DFT results

At the r2SCAN level, D03 CoFe3 in Fm-3m, cubic shows a C_v(50 K) of 9.6 J/(mol K), a C_v(100 K) of 43.6 J/(mol K), a C_v(200 K) of 78.8 J/(mol K), a C_v(298 K) of 89.6 J/(mol K), a C_v(600 K) of 97.2 J/(mol K) and a C_v(1000 K) of 98.8 J/(mol K).
According to PBEsol+DMFT, AlNi2AgTe4 in I-42m, tetragonal (cell parameters taken from AgZn2AlTe4) has a γ of 26.064 mJ/(mol K²).
According to r2SCAN, V2Pd6Cu in Fmmm has a hull distance of 13 meV/atom, a cohesion energy of 4.45 eV/atom, a total DOS at the Fermi energy of 0.61 per eV per atom, a bare electronic specific heat coefficient γ of 12.96 mJ/(mol K²) and a D_calc of 10.4 g cm⁻³.
At the r2SCAN level, LaSiF7 in P2_1/c, monoclinic shows a C_v(50 K) of 36.0 J/(mol K), a C_v(100 K) of 81.0 J/(mol K), a C_v(200 K) of 142.2 J/(mol K), a C_v(298 K) of 174.6 J/(mol K), a C_v(600 K) of 208.8 J/(mol K) and a C_v(1000 K) of 218.7 J/(mol K).
According to r2SCAN+rVV10, NbBa4As4 in P4_2/nmc, tetragonal has a hull distance of 74 meV/atom, a cohesion energy of 4.28 eV/atom, a total DOS at the Fermi energy of 0.39 per eV per atom, a bare electronic specific heat coefficient γ of 8.19 mJ/(mol K²) and a D_calc of 5.08 g cm⁻³.
According to r2SCAN, moganite (silicon(IV) oxide) (SiO2) has a C_v(50 K) of 5.7 J/(mol K), a C_v(100 K) of 15.6 J/(mol K), a C_v(200 K) of 32.4 J/(mol K), a C_v(298 K) of 43.8 J/(mol K), a C_v(600 K) of 62.1 J/(mol K) and a C_v(1000 K) of 69.6 J/(mol K). In experiments on SiO2 (quartz α), the heat capacity is 44.43 J/(mol K).
According to PBEsol+DMFT, Ni3Rh5 in Cmmm, orthorhombic has a γ of 66.736 mJ/(mol K²).
At the r2SCAN level, Co2NbGa in Fm-3m shows a C_v(50 K) of 16.0 J/(mol K), a C_v(100 K) of 54.8 J/(mol K), a C_v(200 K) of 84.4 J/(mol K), a C_v(298 K) of 92.4 J/(mol K), a C_v(600 K) of 98.0 J/(mol K) and a C_v(1000 K) of 99.2 J/(mol K).
At the r2SCAN+rVV10 level, Fe3Te2 in Ibam, orthorhombic shows a hull distance of 70 meV/atom, a cohesion energy of 3.97 eV/atom, a total DOS at the Fermi energy of 0.45 per eV per atom, a bare electronic specific heat coefficient γ of 5.25 mJ/(mol K²), a D_calc of 6.82 g cm⁻³ and a formation energy E_f calculated with spin–orbit coupling (SOC) of -0.007 eV/atom.
According to PBEsol+DMFT, MgCoAgIn in P-42m has a γ of 21.448 mJ/(mol K²).
According to PBEsol+DMFT, CoNi2Zn in P4/mmm has a γ of 65.72 mJ/(mol K²).
At the r2SCAN+rVV10 level, RhLaSb in P6_3/mmc, hexagonal shows a hull distance of 42 meV/atom, a cohesion energy of 5.35 eV/atom, a total DOS at the Fermi energy of 1.13 per eV per atom, a bare electronic specific heat coefficient γ of 7.98 mJ/(mol K²), a D_calc of 8.12 g cm⁻³ and a formation energy E_f calculated with spin–orbit coupling (SOC) of -1.062 eV/atom. In experiments on RhLaSb (Pnma), the Sommerfeld coefficient is 7.71 mJ/(mol K²).
According to a learned potential, harmonic, on a structure that the potential relaxed and DFT didn't, Sc4TiN5 in I4/mmm has an edge ratio ν_high/ν_low of the lowest-lying vibrational band gap predicted by an ML potential (1 for a gapless spectrum) of 1, a zero-point energy from a machine-learned potential of 74.2 meV/atom and a vibrational entropy at 298 K from a machine-learning potential of 143 J/(mol K).
According to PBEsol+DMFT, PtAl2Ti in P4/mmm, tetragonal has a γ of 5.540 mJ/(mol K²).
According to r2SCAN, Pt14PdMo in P4/mmm, tetragonal has a hull distance of 21 meV/atom, a cohesion energy of 5.68 eV/atom, a total DOS at the Fermi energy of 1.34 per eV per atom, a bare electronic specific heat coefficient γ of 50.4 mJ/(mol K²), a D_calc of 19.98 g cm⁻³ and a formation energy E_f calculated with spin–orbit coupling (SOC) of -0.095 eV/atom.
At the r2SCAN level, Ga3IrSc4 in Pmm2, orthorhombic shows a hull distance of 38 meV/atom, a cohesion energy of 4.72 eV/atom, a total DOS at the Fermi energy of 0.63 per eV per atom, a bare electronic specific heat coefficient γ of 11.92 mJ/(mol K²), a D_calc of 6.33 g cm⁻³ and a formation energy E_f calculated with spin–orbit coupling (SOC) of -0.752 eV/atom.